Simulation summary

compound  space group  functional  result
CrFe3Rh12  No. 123  r2SCAN  average partial charge on chromium by Bader partitioning 1.04 e; average partial charge on iron by Bader partitioning 0.78 e; average partial charge on rhodium by Bader partitioning -0.28 e
Ga6IrLa  No. 123  r2SCAN  charge-current spin polarization Pj (majority spin positive) 0.00 %; lowest Drude plasma frequency in any crystal direction 4.20 eV; largest plasma energy ħω_p along any direction 5.22 eV; electron mean free path–resistivity product λρ_0 15.4 10⁻¹⁶ Ω m²; ρλ along the best axis 13.4 10⁻¹⁶ Ω m²; ρλ along the worst axis 21.9 10⁻¹⁶ Ω m²